{"formula": "Ba-Co-Al compound BaCoAl₆", "sg": "#123", "xc": "r²SCAN", "colour parameter L*": 78, "redness (a*)": 1, "CIELAB b*": -2, "CIELAB chroma C*": 2}